First-principles data

[r2SCAN meta-GGA] orthorhombic Nb-Ir-Zn compound NbIrZn [Cmcm]: energy above hull = 0.0 meV/atom, cohesive energy = 5.49 eV/atom, states at Fermi level = 0.46 per eV per atom, unenhanced Sommerfeld coefficient = 3.27 mJ/(mol K²), density = 12.33 g/cm³, formation energy with spin-orbit coupling = -0.484 eV/atom
[r2SCAN meta-GGA] tetragonal Ni-Pt-Zn compound NiPtZn2 [I4/mmm]: energy above hull = 0.0 meV/atom, cohesive energy = 3.77 eV/atom, states at Fermi level = 0.28 per eV per atom, unenhanced Sommerfeld coefficient = 2.64 mJ/(mol K²), density = 12.31 g/cm³, formation energy with spin-orbit coupling = -0.440 eV/atom
[PBEsol+DMFT] rhombohedral Pt-Mn compound Pt3Mn4 [R3], pressure: 20 GPa (remark: not the ground state): electronic heat capacity coefficient γ = 54.999 mJ/(mol K²)
[PBEsol+DMFT at 600 K with a fixed double counting] orthorhombic Ni-Pd-Zn compound Ni5Pd12Zn [Cmmm]: magnetic ions' share of the states at the poorer edge of the gap by DMFT, taken as 0 if there is no gap or a wide band sets it = 0.00 %, electronic heat capacity coefficient by DMFT = 162 mJ/(mol K²)
[r2SCAN meta-GGA] monoclinic Ni-Pd-Ag compound NiPd8Ag2 [C2/m]: energy above hull = 23 meV/atom, cohesive energy = 3.94 eV/atom, states at Fermi level = 0.83 per eV per atom, unenhanced Sommerfeld coefficient = 21.4 mJ/(mol K²), density = 11.29 g/cm³
[PBEsol+DMFT] orthorhombic Nb-Ni-Pd compound NbNiPd [Pmmm], superlattice with 1/1 periodicity: electronic heat capacity coefficient γ = 6.045 mJ/(mol K²)
[r2SCAN+rVV10] rhombohedral TaSb3S8 [R-3m]: vibrational entropy (50 K) = 50 J/(mol K), vibrational entropy (100 K) = 136 J/(mol K), vibrational entropy (200 K) = 287 J/(mol K), vibrational entropy (298 K) = 392 J/(mol K), vibrational entropy (600 K) = 593 J/(mol K), vibrational entropy (1000 K) = 744 J/(mol K)
[r2SCAN meta-GGA] CaLa2F8 [C2/m]: isochoric heat capacity (50 K) = 46 J/(mol K), isochoric heat capacity (100 K) = 125 J/(mol K), isochoric heat capacity (200 K) = 213 J/(mol K), isochoric heat capacity (298 K) = 243 J/(mol K), isochoric heat capacity (600 K) = 266 J/(mol K), isochoric heat capacity (1000 K) = 272 J/(mol K)
[r2SCAN meta-GGA] tetragonal V-Fe-Ir compound VFeIr6 [P4/mmm]: energy above hull = 10 meV/atom, cohesive energy = 6.83 eV/atom, states at Fermi level = 0.86 per eV per atom, unenhanced Sommerfeld coefficient = 16.24 mJ/(mol K²), density = 18.93 g/cm³, formation energy with spin-orbit coupling = -0.327 eV/atom
[PBEsol+DMFT] tetragonal Sc-Rh-Cu compound ScRhCu2 [I4/mmm]: electronic heat capacity coefficient γ = 2.792 mJ/(mol K²)
[r2SCAN meta-GGA] Fe5Co [Cmmm]: energy above hull = 5 meV/atom, cohesive energy = 4.76 eV/atom, states at Fermi level = 0.54 per eV per atom, unenhanced Sommerfeld coefficient = 7.62 mJ/(mol K²), density = 8.10 g/cm³
[r2SCAN meta-GGA] orthorhombic Au-In compound Au5In3 [Cmcm]: energy above hull = 32 meV/atom, cohesive energy = 3.22 eV/atom, states at Fermi level = 0.27 per eV per atom, unenhanced Sommerfeld coefficient = 5.12 mJ/(mol K²), density = 13.53 g/cm³, formation energy with spin-orbit coupling = -0.176 eV/atom
[PBEsol+DMFT] orthorhombic Ni-Ag compound Ni5Ag3 [Fmmm], -3.6% axial strain in the [100] direction: electronic heat capacity coefficient γ = 126.00 mJ/(mol K²)
[r2SCAN meta-GGA] monoclinic Pu-Au-Zn compound Pu3Au4Zn2 [C2/m]: energy above hull = 0.0 meV/atom, cohesive energy = 3.54 eV/atom, states at Fermi level = 0.67 per eV per atom, unenhanced Sommerfeld coefficient = 14.22 mJ/(mol K²), density = 14.17 g/cm³, formation energy with spin-orbit coupling = -0.610 eV/atom
[r2SCAN meta-GGA] La4MgCo [F-43m]: energy above hull = 19 meV/atom, cohesive energy = 3.75 eV/atom, states at Fermi level = 0.93 per eV per atom, unenhanced Sommerfeld coefficient = 13.20 mJ/(mol K²), density = 5.95 g/cm³
[r2SCAN meta-GGA] monoclinic Ca-Rh compound Ca5Rh2 [C2/c]: energy above hull = 0.0 meV/atom, cohesive energy = 3.38 eV/atom, states at Fermi level = 0.49 per eV per atom, unenhanced Sommerfeld coefficient = 8.05 mJ/(mol K²), density = 3.43 g/cm³